Computed values

compound  symmetry  case  method  minimum optical phonon frequency ω_min at the Γ point (imaginary modes negative) [cm-1]
rhombohedral Ag3Na3Sb2  R-3m, #166  +1% [0001] uniaxial strain  MACE-MPA-0 (machine-learned potential)  44.46